DFT results

Calculations on C₃H₃LiMnO₆ (space group P2₁3) with HSE yield a theoretical band gap of 4.90 eV.
With GGA-PBEsol, we obtain for SnMgLi₂ (space group F-43m) a polycrystalline Poisson's ratio ν (Hill average) of 0.216, a longitudinal wave speed c_L in a polycrystal of 4.662 km/s, a transverse wave speed c_T in a polycrystalline solid of 2.805 km/s and an elastic Debye temperature θ_D of 345.4 K.
With r2SCAN with HSE06 band edges, we obtain for the crystalline Mo₃WN₄/a-HfO₂ interface, with 2 interfacial O atoms per nm² (remark: a learned potential made the glass; doubtful) a Schottky barrier height for holes of 3.527 eV.
With r²SCAN, we obtain for Ru₂CaB₂ (space group I4/mmm) an absorption cross section per unit volume of a small sphere in water from 400 to 700 nm of 14 μm²/μm³ and an absorption cross section per unit volume of a small sphere in water from 700 to 1350 nm of 5.5 μm²/μm³.
Calculations on ordered Cd₀.₂Mg₀.₆Zn₀.₂S₀.₂Te₀.₈ (space group Cm) with GGA-PBEsol yield an average volume per atom of 30.1 Å^3/atom.
Calculations on ZnHfN2 (space group I-42d) with r²SCAN (remark: signs depend on the cell's orientation) yield a piezoelectric polarisation per unit strain, e14 of 0.11 C/m2 and a piezoelectric polarisation per unit strain, e36 of -0.07 C/m2.
With r2SCAN with HSE06 band edges, we obtain for the Scᵢ defect in ScY₃O₆ (space group Ia-3) a ZPL for capture of a valence-band hole (initial charge state +2) of 3.72 eV, a Franck–Condon relaxation energy on hole trapping by the +2 charge state of 0.89 eV, an average phonon energy ⟨ħω⟩ for hole trapping at a defect of charge +2 of 59 meV, a lower bound on the Huang–Rhys factor S for hole capture in charge state +2 of 15.1, a crossing-point barrier for nonradiative multiphonon hole capture by the center in charge state +2 of 2.23 eV and a free-to-bound emission peak (radiative hole capture, initial q = +2) of 2.82 eV.
With r²SCAN, we obtain for ZnAgScY (space group F-43m) a lightness (L*) of 70, a redness (a*) of 6, a yellowness (b*) of 13 and a CIELAB chroma C* of 14.
With r2SCAN-L, we obtain for Ta2NbV3 (space group R-3m) a theoretical band gap of 0.00 eV.
Calculations on AcRhTeO6 (space group P312) with r²SCAN yield a theoretical minimum vertical band gap in the presence of SOC of 2.47 eV.
Calculations on interstitial O in BaTi2O5 (space group Pnma) with r2SCAN with HSE06 band edges yield an unpaired-spin count for q = +2 of 0.00, an unpaired-spin count for q = +1 of 1, an unpaired-spin count for q = 0 of 0.00 and an unpaired-spin count for q = -2 of 0.00.
With r²SCAN, we obtain for Ni₄PdTi (space group F-43m) (+1.2% uniaxial strain along [001]) a density ρ of 8.967 g/cm3, an avg. NN distance r_NN of 2.457 Å, a shortest center-to-vertex distance in the Ti coordination polyhedron of 2.728 Å, a distance from titanium to the furthest atom in its first coordination sphere of 2.860 Å and an avg. transverse strain ε_T of -0.363 %.
With r²SCAN, we obtain for NiFePaH₆ (space group P-6m2) a total magnetic moment per atom of 0.05 μB/atom.
With GGA-PBEsol, we obtain for Ga₃RhIr₂Zr₃ (space group P-62m) a K_0 of 177 GPa.
Calculations on PuICl₂ (space group Cmcm) with r2SCAN+rVV10 yield a modulus of the Pu atomic spin moment with SO coupling of 4.62 μ_B and a total spin magnetization with SOC of 4.85 μB per formula unit.
Calculations on Os₃MnLi (space group Pbcm) with r²SCAN yield a total magnetic moment per atom of 0.00 μB/atom.